Compound & Symmetry & Theory & CBM effective mass [m0] \\
\hline
rhombohedral BiSbTe$_3$ & R3m & HSE06 + SOC & 0.15 \\